When KMnTe₂ in I4̄m2, no. 119 is calculated with PBE, the maximum on-site magnetic moment is 3.83 μ_B, the saturation magnetization is 0.35 T, the magnitude of the spin polarisation P at the Fermi energy is 100 % and the energy change from FM to the most stable non-FM ordering is 61 meV per magnetic atom.
When manganese tungstate (MnWO₄) in P2/c, no. 13 is calculated with r2SCAN+rVV10, the maximum on-site magnetic moment is 4.05 μ_B, the saturation magnetization is 0.00 T and the energy change from FM to the most stable non-FM ordering is -25 meV per magnetic atom. Measurements on it find an ordered moment of 4.42 μB (for Mn).